Computed values

Sr2Pt3AgSb4 in C222, no. 21, K_Sr, on 1 of 6 sublattice sites by r²SCAN → N(E) within ~0.4 eV of EF 0.386 states/eV per atom
WTi5C4Si2 in P3m1, no. 156, neutral Va_Ti (site 5 of 5), 48 atoms/cell by r²SCAN+SOC → N(E) within ~0.4 eV of EF 0.315 states/eV per atom
Ta5Ti3C4 in Cm by HSE → N(E) within ~0.4 eV of EF 0.489 states/eV per atom
La4Ir4NiPd in C2/m, no. 12 by r²SCAN → N(E) within ~0.4 eV of EF 0.578 states/eV per atom, largest normal-mode wavenumber at the simulation cell's Brillouin-zone center 247.3 cm-1, mixing energy relative to La2Ir2Ni and La2Ir2Pd in the Immm structure -0.425 meV atom⁻¹
Cu4AlInS6 in Cm, no. 8 by r²SCAN → N(E) within ~0.4 eV of EF 0.520 states/eV per atom
Ni2B in I4/mcm, Ga substituting for B, 1 in 8 by r²SCAN+SOC → N(E) within ~0.4 eV of EF 0.657 states/eV per atom
Ag5Cu4 in I4/mmm, no. 139, Ni_Cu (8-fold site), Ni doping level: 6.25% by rev-vdW-DF2 → N(E) within ~0.4 eV of EF 0.330 states/eV per atom
Pd2CuGe in Pmmn, no. 59 by r²SCAN → N(E) within ~0.4 eV of EF 0.399 states/eV per atom
HfZr5P6 in C2/m, no. 12 by r²SCAN → N(E) within ~0.4 eV of EF 0.495 states/eV per atom
Ti2TaRuAl4 in Pmm2, no. 25, neutral Va_Al (site 2 of 4), 32 atoms/cell by HSE03 → N(E) within ~0.4 eV of EF 0.608 states/eV per atom
PdNi5Te6Se2 in R3m, +2% biaxial strain in the (0001) plane, other dimensions held by GGA-PBEsol → N(E) within ~0.4 eV of EF 0.627 states/eV per atom, E_strained − E_unstrained 9.333 meV atom⁻¹, average in-plane stress (tensile positive) 3.584 GPa
MgZrIn6 in P4/mmm, no. 123, Ag_Mg, on 1 of 4 sublattice sites by DFT-LDA → N(E) within ~0.4 eV of EF 0.495 states/eV per atom
TiIrGa5 in P4/mmm, no. 123, Sn_Ga (11-fold site), on 1 of 20 sublattice sites by r²SCAN (remark: doubtful: the cells may differ in a second way, such as a distortion that only some of them made, so their differences needn't come from the stated change) → N(E) within ~0.4 eV of EF 0.368 states/eV per atom
TaAl2 in P4/mmm by vdW-DF-cx → N(E) within ~0.4 eV of EF 0.652 states/eV per atom
LaNi6Ge4 in P-6m2 by M06-SX → N(E) within ~0.4 eV of EF 0.359 states/eV per atom
CaTiIr2Ge in I-4m2, no. 119, neutral Ti_Ca, 25 atoms/cell by optB88-vdW → N(E) within ~0.4 eV of EF 0.689 states/eV per atom
TiPtCuAl in F-43m by r²SCAN → N(E) within ~0.4 eV of EF 0.397 states/eV per atom
TaMnIrRh in I-4m2, Co substituting for Mn, 1 in 8 by OFR2 → N(E) within ~0.4 eV of EF 0.776 states/eV per atom, spin polarization ratio near the Fermi energy -0.21 %, total spin magnetic moment of the cell 0.897 μ_B, maximum local spin moment 3.410 μ_B
Hf3TiSe5Te3 in P3m1, no. 156, at a pressure of 2 GPa by LAK → N(E) within ~0.4 eV of EF 0.258 states/eV per atom
cubic TiC, Cd_Ti, on 1 of 16 sublattice sites by GGA-PBEsol → N(E) within ~0.4 eV of EF 0.228 states/eV per atom
Hf5In2 in P-1, no. 2, Ga_In, on 1 of 8 sublattice sites by GGA-PBEsol → N(E) within ~0.4 eV of EF 0.929 states/eV per atom
TaTi7N4 in Imma, no. 74, middle pair by GGA-PBEsol → N(E) within ~0.4 eV of EF 0.482 states/eV per atom
Ag2V3S6Te in P-62m, no. 189, Cu_Ag, on 1 of 6 sublattice sites by OFR2 → N(E) within ~0.4 eV of EF 0.467 states/eV per atom
ZrTi3Au4 in P4mm by MVS → N(E) within ~0.4 eV of EF 0.514 states/eV per atom